Calculated properties

a-La0.61Al0.39O0.61N0.59 by r²SCAN+rVV10 (remark: a learned potential made the glass; this method failed its lab check; its conductivities tend to be low) → Allen-Feldman thermal conductivity (100 K) 0.368 W/(m K), Allen-Feldman thermal conductivity (150 K) 0.502 W/(m K), Allen-Feldman thermal conductivity (200 K) 0.599 W/(m K), Allen-Feldman thermal conductivity (250 K) 0.667 W/(m K), Allen-Feldman thermal conductivity (400 K) 0.772 W/(m K), Allen-Feldman thermal conductivity (500 K) 0.803 W/(m K)